Computed values

MACE-MPA-0 (machine-learned potential) run on H₂CdGeO₄ (space group Pm, #6) finished: conventional cell volume (Z = 1) = 75.52 Å³
r2SCAN meta-GGA run on Zn₃P₂ (trizinc diphosphide) (space group Ia3̄, #206) finished: unit cell volume (80 atoms) = 1460 Å³
PET-OMAD-S (machine-learned potential) run on Cs₂LiRhBr₆ (space group P3̄m1, #164) finished: unit-cell volume (10 atoms) = 304.8 Å³
GGA-PBEsol run on LaFeSc₂O₆ (space group I4̄2m, #121) (remark: not the ground state) finished: unit cell volume = 239.8 Å³, number of formula units Z = 2, volume per atom = 11.99 Å³
GGA-PBEsol run on Hf₄PdCu (space group Cmmm, #65) finished: volume of the conventional unit cell (12 atoms) = 223.1 Å³
HISS run on La2AlCd (space group P4/mmm) finished: volume of the conventional unit cell (4 atoms) = 116.9 Å³, volume per atom = 29.23 Å³
r²SCAN+U+rVV10 run on ZnMnI₄ (space group P4̄2c, #112) finished: cell volume = 448.2 Å³, number of atoms in the cell = 12, volume per atom = 37.35 Å³
HSE06 hybrid DFT run on Zr3IrRh2Zn3 (space group P-62m) finished: unit cell volume = 150.5 Å³, number of formula units Z = 1, volume per atom = 16.72 Å³
GGA-PBEsol run on MgCu₇O₈ (space group Pm, #6) finished: unit cell volume = 178.7 Å³, number of atoms in the cell = 16
GGA-PBE run on AgBiAsI (space group R3m, #160) finished: cell volume V (hexagonal axes) = 351.8 Å³, number of formula units Z = 3
vdW-DF-cx run on Rb2Li2SeTe (space group P4mm) finished: volume of the unit cell = 174.1 Å³, number of atoms in the cell = 6
optB88-vdW run on Ag₃Al (space group Pm3̄m, #221) finished: cell volume (Z = 1) = 68.61 Å³, volume per atom = 17.15 Å³